Computed values

TiSrSiO5 (space group C2/c), n-type carriers by r2SCAN + SOC -> absolute Seebeck coefficient S(T = 300 K) at doping level N = 1e+18 cm⁻³ -724 μV K⁻¹, absolute Seebeck coefficient S(T = 300 K) at doping level N = 1e+19 cm⁻³ -526 μV K⁻¹, absolute Seebeck coefficient S(T = 300 K) at doping level N = 1e+20 cm⁻³ -328 μV K⁻¹, absolute Seebeck coefficient S(T = 300 K) at doping level N = 1e+21 cm⁻³ -134 μV K⁻¹